Computed values

Q: What does r2SCAN+rVV10 give for FeAl (Imma) (remark: other calculations of this phase find no net moment)?
A: The total magnetic moment is 2.18 μB per formula unit.

Task: estimate the optB86b-vdW+U result for half-Heusler DyPdBi (remark: not the ground state).
Answer: total magnetic moment 4.89 μB per formula unit

Q: What does DFT-r2SCAN give for NiPd3AlGe3 (Pm)?
A: The total magnetic moment is 0.00 μB per formula unit.

Task: estimate the r2SCAN+U result for NdBiO3 (P4/nmm) (remark: 4f moments left out).
Answer: total magnetic moment 0.00 μB per formula unit

Q: What does r2SCAN+U give for Li4CoSnO6 (C2)?
A: The total magnetic moment is 0.00 μB per formula unit.

Q: What does DFT-r2SCAN give for Ca2NiNbO6 (P21/m)?
A: The total magnetic moment is 0.00 μB per formula unit.

Task: estimate the DFT-PBE result for Mn3HgSTe3 (P3m1) (remark: another spin order may be lower).
Answer: total magnetic moment 14.78 μB per formula unit

Q: What does r2SCAN0 give for Ca6ZrO8 (Fm-3m)?
A: The total magnetic moment is 0.00 μB per formula unit.

Q: What does DFT-r2SCAN give for CsGdO2 (P63/mmc) (remark: other calculations of this phase find no net moment)?
A: The total magnetic moment is 7.0 μB per formula unit.

Task: estimate the DFT (LDA) result for ZrVRu2 (P4/mmm).
Answer: total magnetic moment 0.00 μB per formula unit

Task: estimate the DFT-r2SCAN result for Ba6Ag2Al (Immm).
Answer: total magnetic moment 0.05 μB per formula unit

Task: estimate the DFT-PBEsol result for GaRe2O6 (P42/mnm).
Answer: total magnetic moment 0.00 μB per formula unit

Q: What does DFT-PBE give for Fe3Co2Pd (P4/mmm) (remark: another spin order may be lower)?
A: The total magnetic moment is 12.28 μB per formula unit.

Task: estimate the r2SCAN+rVV10 result for HfGeSb6Te12 (P3m1).
Answer: total magnetic moment 0.00 μB per formula unit

Task: estimate the vdW-DF-cx result for GdRu2 (P63/mmc).
Answer: total magnetic moment 6.8 μB per formula unit

Q: What does r2SCAN+rVV10 give for Ni2SBr2 (P63/mmc)?
A: The total magnetic moment is 0.00 μB per formula unit.

Task: estimate the r2SCAN+U result for BaGd2NiO5 (Immm).
Answer: total magnetic moment 0.00 μB per formula unit

Task: estimate the revTPSS result for CdCoAl4O8 (F-43m) (remark: another spin order may be lower).
Answer: total magnetic moment 3.00 μB per formula unit

Q: What does HSE06+D3 give for Na2TiSe3 (C2/m)?
A: The total magnetic moment is 0.00 μB per formula unit.

Q: What does LAK give for rock-salt EuTe?
A: The total magnetic moment is 7.0 μB per formula unit.

Task: estimate the DFT-r2SCAN result for ZrTi3 (P63/mmc).
Answer: total magnetic moment 0.00 μB per formula unit

Q: What does DFT-r2SCAN give for CuZnS2 (P-4m2)?
A: The total magnetic moment is 0.13 μB per formula unit.

Q: What does r2SCAN+rVV10 give for RbOs2P2 (I4/mmm)?
A: The total magnetic moment is 0.00 μB per formula unit.

Task: estimate the DFT-r2SCAN result for Ba5BeIr4O18 (P1).
Answer: total magnetic moment 2.00 μB per formula unit